Task: estimate the r2SCAN+rVV10 result for Rb₂Yb₂BiP (P4mm, tetragonal).
Answer: computed band gap 0.22 eV

Task: estimate the r²SCAN result for MgCd₂Se₂Te (Cmc2₁, orthorhombic) (remark: without LO-TO splitting).
Answer: highest zone-center phonon frequency 286 cm-1

Q: What does r²SCAN give for Rb2U3OsO12 (C2/m)?
A: The formation energy is -2.73 eV/atom.

Task: estimate the HSE result for RuB2 (Pmmn).
Answer: lowest optical phonon at the zone centre (negative if imaginary) 151.0 cm⁻¹

Task: estimate the r²SCAN result for a neutral Y vacancy in 6H-perovskite Ba₃YIr₂O₉ (yttrium-rich environment).
Answer: unrelaxed formation energy 10.79 eV and change of net moment 0.9 μB

Q: What does r2SCAN+rVV10 give for Mg₃Te₂Br₂ (P3̄m1, trigonal)?
A: The net magnetic moment is 0.00 μB/atom.

Task: estimate the r²SCAN result for Y₆Ag₂N (P2₁/c, monoclinic).
Answer: electrons per atom (filled shells, Y 4d) 2.0, band centre from the Fermi level (filled shells, Y 4d) -1.41 eV, electrons per atom (filled shells, Ag 4d) 9.7, band centre from the Fermi level (filled shells, Ag 4d) -5.12 eV, electrons per atom (filled shells, N 2p) 4.2 and band centre from the Fermi level (filled shells, N 2p) -3.90 eV

Task: estimate the r²SCAN result for a (101̄0)-oriented C14 TaV₂ surface (slab thickness = 13.1 Å).
Answer: surface energy 2.95 J/m2

Q: What does r2SCAN+rVV10 give for Tl₂GeO₃ (Cmc2₁, orthorhombic)?
A: The bulk modulus is 28 GPa.

Q: What does vdW-DF-C09 give for TaMo₂S₃Se₃ (Cm, monoclinic) (remark: doubtful: it includes the strain energy of another functional's geometry)?
A: The formation energy is -0.88 eV/atom.

Q: What does r²SCAN give for NiMn₂S₄ (Imma, orthorhombic)?
A: The density is 4.01 g/cm³, the energy above competing phases is 38 meV/atom, the cohesive energy is 4.06 eV/atom and the states at Fermi level is 0.28 per eV per atom.

Q: What does Stillinger-Weber (force field) give for Hg₃Se₂Te (P31m, trigonal)?
A: The elastic constant C44 is 15.41 GPa, the Poisson's ratio (Hill average) is 0.343, the longitudinal speed of sound in a polycrystal is 2.926 km/s, the transverse speed of sound in a polycrystal is 1.431 km/s and the elastic Debye temperature is 154.2 K.

Task: estimate the HSE result for GdCr3(BO3)4 (R32).
Answer: sizes of the largest moments within atomic spheres (Gd) 6.91 μB and sizes of the largest moments within atomic spheres (Cr) 2.46 μB

Q: What does r²SCAN give for a (101)-oriented La₂GeP surface (Cmcm, orthorhombic)?
A: The work function is 3.02 eV.

Task: estimate the r²SCAN result for KCu₂P (I4₁/amd, tetragonal).
Answer: electron density of states mass 0.48 m_e, effective density of conduction states at 300 K 8.3e+18 per cm³, distance to the next conduction band 0.24 eV, hole mass 0.48 m_e, hole density of states mass 1.4 m_e and effective density of valence states at 300 K 4.1e+19 per cm³

Q: What does r²SCAN give for Rh2Al5 (P63/mmc)?
A: The superconducting temperature at other mu star (0.10) is 0.00 K and the superconducting temperature at other mu star (0.16) is 0.00 K.

Q: What does r²SCAN give for thallium(I) molybdate (Tl₂MoO₄) (C2, monoclinic)?
A: The electron density of states mass is 6.6 m_e, the effective density of conduction states at 300 K is 4.3e+20 per cm³, the distance to the next conduction band is 0.18 eV, the hole mass is 1.4 m_e, the hole density of states mass is 1.4 m_e and the effective density of valence states at 300 K is 4.2e+19 per cm³.

Task: estimate the r²SCAN result for Sr₂MgIrGa₂ (Ibam, orthorhombic).
Answer: reflectance (450 nm) 47 %, reflectance (550 nm) 52 %, reflectance (633 nm) 52 % and reflectance (650 nm) 50 %

Q: What does r2SCAN+rVV10 give for Fm-3m Co2MnGa(110) on Fm-3m Fe3Al(110)?
A: The work of separation is 4.76 J/m², the shortest distance across is 2.41 Å and the contact potential is -0.0856 eV.

Q: What does r2SCAN+rVV10 shifted to the HSE06 gap give for Cs2MgI2Br2 (I4/mmm)?
A: The refractive index at long wavelengths is 1.79, the electronic permittivity is 3.20, the refractive index at 589 nm is 1.83, the birefringence at long wavelengths is 0.020, the birefringence at 589 nm is 0.026 and the Abbe number is 26.

Task: estimate the r2SCAN+rVV10 result for Ag₂HgGeTe₄ (I4̄2m, tetragonal).
Answer: elastic constant (C11) 55.9 GPa, elastic constant (C12) 39.1 GPa, elastic constant (C13) 41.1 GPa, elastic constant (C33) 56.5 GPa, elastic constant (C44) 18.4 GPa and elastic constant (C66) 19.2 GPa

Q: What does HSE give for Zn at a substitutional site in hcp aluminum (substituted fraction x = 1/48)?
A: The density of states within about 0.4 eV of the Fermi level is 0.384 states/eV per atom.

Task: estimate the r2SCAN+U result for MnRh₂IrO₈ (Cmmm, orthorhombic).
Answer: states at the Fermi level 0.33 per eV per atom

Task: estimate the r²SCAN result for AgAlGeS₄ (I4̄, tetragonal).
Answer: electron mass (in the ab plane) 1.4 m_e and electron mass (along c) 2.3 m_e

Q: What does r²SCAN give for ScB₂/CdZnTe₂ (001)?
A: The interface energy is 1.05 J/m².

Q: What does HSE give for EuRuCdH₆ (F4̄3m, cubic)?
A: The computed band gap is 1.74 eV.

Q: What does r²SCAN give for a random alloy of Al₁.₇₉₂In₀.₂₀₈O₃ (R3̄c, rhombohedral)?
A: The mixing energy is 49.2 meV/atom, the interaction parameter is 1.317 eV per shared site, the density is 4.47 g/cm³ and the volume above Vegard's law is 0.5 %.

Task: estimate the r²SCAN result for Ba₇Sn₃N₂ (Cmmm, orthorhombic).
Answer: reflectance (450 nm) 43 %, reflectance (550 nm) 41 %, reflectance (633 nm) 40 % and reflectance (650 nm) 41 %

Task: estimate the r2SCAN+rVV10 result for TaTeBr9 (P21/m).
Answer: electrons per atom (filled shells, Ta 5d) 3.4, electrons per atom (filled shells, Te 5s) 1.9, band centre from the valence band top (filled shells, Te 5s) -10.94 eV, electrons per atom (filled shells, Te 5p) 2.9, electrons per atom (filled shells, Br 4p) 5.2 and band centre from the valence band top (filled shells, Br 4p) -1.70 eV

Q: What does r2SCAN+rVV10 give for amorphous 39.9Ta₂O₅-50.3HfO₂-9.8SiO₂ (mol%) (remark: a learned potential made the glass)?
A: The mean Born charge (Hf) is 5.15 e, the mean Born charge (O) is -2.43 e, the mean Born charge (Si) is 3.74 e and the mean Born charge (Ta) is 5.98 e.

Q: What does r2SCAN+rVV10 give for Ru (0001)/ZnSb₂O₆ (101) (remark: this method failed a lab check: work of separation)?
A: The work of separation is 1.74 J/m².

Task: estimate the r2SCAN+U result for LiCuMnCl₄ (Imma, orthorhombic).
Answer: volume 19.9 Å³/atom